## CuTiO₂ (space group C2/m)
r2SCAN+U results
largest site-resolved magnetic moment: 0.70 μB
net magnetization: 0.00 T
lowest energy among non-FM spin configurations, referenced to FM: -14 meV per magnetic atom